CaCoN (calcium cobalt nitride) (P4$_2$/mmc, No. 131), temperature: 300 by Boltzmann equation in r²SCAN -> average frequency-normalised phonon broadening at room temperature at the r2SCAN level 1.0 %, off-diagonal fraction κ$_{OD}$/κ$_L$ at room temperature (BTE, r2SCAN) 1.77 %